Task: estimate the HSE result for Tl2(HF2)2F in P-1, no. 2.
Answer: calculated smallest direct gap 3.80 eV, calculated fundamental gap including spin–orbit effects 3.56 eV and calculated lowest direct energy gap with spin–orbit effects 3.82 eV

Task: estimate the r2SCAN+rVV10 with HSE06 band edges result for a film of perovskite LaRhO3(001) on cubic AlAs(110).
Answer: valence band discontinuity ΔEv (positive if higher in LaRhO3) -0.923 eV and conduction band discontinuity ΔEc (positive if higher in LaRhO3) -0.756 eV

Task: estimate the r²SCAN result for LaMgRh in Pnma, no. 62.
Answer: bulk elastic modulus 71 GPa

Q: What does r²SCAN give for a nitrogen atom occupying an oxygen lattice site (NO) (next to 1 Mo and 2 Ni) in wolframite-type nickel molybdate (1/16 substitution) (remark: not the ground state)?
A: The total spin magnetic moment of the cell is 7 μ_B and the maximum local spin moment is 1.602 μ_B.